| crystal | symmetry | functional | result |
|---|---|---|---|
| Rb1 Se4 Y1 | P4/nbm, tetragonal | r²SCAN+rVV10 | C11 80.7 GPa; C12 48.0 GPa; C13 16.0 GPa; C33 59.0 GPa; C44 16.7 GPa; C66 55.0 GPa |
| ordered CdTe0.75Se0.25 | P-43m, cubic | r²SCAN+rVV10 | C11 55.8 GPa; C12 39.8 GPa; C44 19.5 GPa |
| Ca2 Si5 Sr2 Zn3 | P-6m2, hexagonal | DFT (r2SCAN) | C11 131 GPa; C12 43.3 GPa; C13 23.9 GPa; C33 88.7 GPa; C44 40.1 GPa |
| Co2 Zn5 Zr4 | P2/m, monoclinic | DFT (r2SCAN) | C44 48.6 GPa; C55 43.9 GPa; C66 28.1 GPa; C15 -2.9 GPa; C25 -9.9 GPa; C35 8.7 GPa |